Crystal; Symmetry; Case; Theory; Band gap from the valence band maximum to the conduction band edge near k = (0.1, 0, 1) [eV]
Mg0.125Zn0.875SiP2; I-42d; random alloy; DFT-HSE06; 2.14